Calculated properties

formula	symmetry	case	functional	remark	result
lanthanum iron palladium germanide La3Fe2Pd2Ge4	Immm	-	r²SCAN	-	distance to the convex hull 54 meV atom⁻¹; crystal binding energy relative to isolated atoms 4.83 eV atom⁻¹; total DOS at the Fermi energy 0.35 per eV per atom; Sommerfeld constant without mass enhancement 9.1 mJ/(mol K²); ρ_calc 7.45 g/cm^3
molybdenum gallium germanide Mo6GaGe	Pm-3	-	r²SCAN	-	distance to the convex hull 0.0 meV atom⁻¹; crystal binding energy relative to isolated atoms 5.24 eV atom⁻¹; total DOS at the Fermi energy 0.50 per eV per atom; Sommerfeld constant without mass enhancement 9.36 mJ/(mol K²); ρ_calc 9.91 g/cm^3
amorphous Al58Si42 oxide	-	-	r2SCAN+rVV10	a learned potential made the glass	phonon entropy at 300 K 1.62 k_B per atom; zero point energy EZP 97.1 meV atom⁻¹
intermetallic La3Pt2Sn7	Cmmm	-	r²SCAN	-	distance to the convex hull 19 meV atom⁻¹; crystal binding energy relative to isolated atoms 4.63 eV atom⁻¹; total DOS at the Fermi energy 0.32 per eV per atom; Sommerfeld constant without mass enhancement 9.1 mJ/(mol K²); ρ_calc 8.68 g/cm^3; heat of formation with spin-orbit effects included -0.791 eV atom⁻¹
intermetallic TaMoCo3Cu	R3m	-	PBEsol+DMFT	doubtful: the result may owe much to the strain of another method's geometry	linear specific heat coefficient γ 41.538 mJ/(mol K²)
ScNi3As2	C2/m	-	r²SCAN	-	distance to the convex hull 6 meV atom⁻¹; crystal binding energy relative to isolated atoms 4.64 eV atom⁻¹; total DOS at the Fermi energy 0.52 per eV per atom; Sommerfeld constant without mass enhancement 7.32 mJ/(mol K²); ρ_calc 7.40 g/cm^3
ZrTiZnGa	F222	-	PBEsol+DMFT	-	linear specific heat coefficient γ 8.880 mJ/(mol K²)
Y2FeC2	C2/m	(010) surface, 10.0 Å film	PBEsol+DMFT	-	linear specific heat coefficient γ 34.115 mJ/(mol K²)
intermetallic RuRh4Ni5	P3m1	biaxial ε∥ = +0.75%, (0001) plane	PBEsol+DMFT	-	linear specific heat coefficient γ 71.34 mJ/(mol K²)
titanium nickel silicide TiNi4Si2	P4_2/mnm	-	r²SCAN	-	distance to the convex hull 109 meV atom⁻¹; crystal binding energy relative to isolated atoms 5.22 eV atom⁻¹; total DOS at the Fermi energy 0.66 per eV per atom; Sommerfeld constant without mass enhancement 10.92 mJ/(mol K²); ρ_calc 6.75 g/cm^3
intermetallic Sr2Y3Sn4	P2_1/c	-	r²SCAN	-	distance to the convex hull 0.0 meV atom⁻¹; crystal binding energy relative to isolated atoms 4.10 eV atom⁻¹; total DOS at the Fermi energy 0.24 per eV per atom; Sommerfeld constant without mass enhancement 5.13 mJ/(mol K²); ρ_calc 5.47 g/cm^3; heat of formation with spin-orbit effects included -0.876 eV atom⁻¹
α-Zn2V2O7	C2/c	-	r2SCAN, quasi-harmonic to first order, at constant pressure, with the electrons' part, if any	-	CP (r²SCAN, T = 300 K) 205 J/(mol K)
Ti4PtIn	C2/m	-	r²SCAN	-	distance to the convex hull 102 meV atom⁻¹; crystal binding energy relative to isolated atoms 4.92 eV atom⁻¹; total DOS at the Fermi energy 0.66 per eV per atom; Sommerfeld constant without mass enhancement 9.36 mJ/(mol K²); ρ_calc 8.12 g/cm^3; heat of formation with spin-orbit effects included -0.448 eV atom⁻¹
intermetallic V3Fe3Al2	R3m	-	r²SCAN	-	distance to the convex hull 54 meV atom⁻¹; crystal binding energy relative to isolated atoms 4.61 eV atom⁻¹; total DOS at the Fermi energy 0.03 per eV per atom; Sommerfeld constant without mass enhancement 0.48 mJ/(mol K²); ρ_calc 6.43 g/cm^3
intermetallic Hf5ZnSn3	P6_3/mcm	-	r²SCAN	-	distance to the convex hull 0.0 meV atom⁻¹; crystal binding energy relative to isolated atoms 5.24 eV atom⁻¹; total DOS at the Fermi energy 0.63 per eV per atom; Sommerfeld constant without mass enhancement 13.41 mJ/(mol K²); ρ_calc 11.81 g/cm^3; heat of formation with spin-orbit effects included -0.454 eV atom⁻¹
Ti2Mn2Ir2ZnAl	P-4m2	-	r²SCAN	-	distance to the convex hull 27 meV atom⁻¹; crystal binding energy relative to isolated atoms 5.02 eV atom⁻¹; total DOS at the Fermi energy 0.68 per eV per atom; Sommerfeld constant without mass enhancement 12.80 mJ/(mol K²); ρ_calc 9.88 g/cm^3; heat of formation with spin-orbit effects included -0.622 eV atom⁻¹